First-principles data

| formula | symmetry | theory | result |
|---|---|---|---|
| SnWMoTe6 | Cm, no. 8 | rVV10 | unit cell volume 527.1 Å³; number of formula units Z 2 |
| Ge3C | Cm, no. 8 | GFN1-xTB (tight binding) | unit cell volume (Z = 4) 292.3 Å³ |